Calculated properties

According to EOM-CCSD, Rb4CaCl6 (R-3c) has a mean energy of the F centre's absorption band by EOM-CCSD of 2.84 eV, a photon energy of the lowest part of the F centre's band by EOM-CCSD of 2.68 eV and a splitting of the F centre's band by EOM-CCSD of 0.38 eV.